Calculated properties

Within r2SCAN+rVV10, R-3c TeO3(10-11) covered by I-42d SiO2(101) is found to have a shortest distance across of 1.61 Å.

V3OF11 (Pc) was studied in r2SCAN+U+rVV10, where its hole density of states mass equals 13 m_e, its effective density of valence states at 300 K equals 1.2e+21 per cm³ and its distance to the next valence band of its spin equals 0.02 eV.

SrTa3O4 (I4/mcm) was studied in r²SCAN, where its largest atomic moment equals 0.32 μB, its magnetisation equals 0.00 T, its size of the spin polarisation at Fermi level equals 0.00 % and its lead of parallel spins over the best other order equals -65 meV per magnetic atom.

Within r2SCAN+rVV10 and r2SCAN, CsErCdTe3 (Cmcm) is found to have an electron Frohlich coupling of 1.77, an electron polaron binding of 29 meV, an electron polaron mass of 0.72 m_e, a hole Frohlich coupling of 1.67, a hole polaron binding of 27 meV and a hole polaron mass of 0.61 m_e.

A neutral zinc antisite on the magnesium site (12-fold site) in Mg2ScZn (P4mm) (32-atom cell) was studied in r²SCAN, where its density of states within about 0.4 eV of the Fermi level equals 0.622 states/eV per atom.

Within r²SCAN, Ni2ZnIn2 (Immm) is found to have a nearest neighbours (Ni–Zn) of 2.39 Å and a nearest neighbours (Ni–In) of 2.69 Å.

Within r²SCAN, Y2HfNi9 (R-3m) is found to have a states at Fermi level with spin-orbit coupling of 0.87 per eV per atom and a cohesive energy with spin-orbit coupling of 4.93 eV/atom.

La on Ca's site next to Na on Ca's site in CaF2 (Fm-3m) was studied in r²SCAN (remark: the host may rearrange around La_Ca–Na_Ca(-2)), where its transition level above valence band (-1/-2) equals 8.05 eV.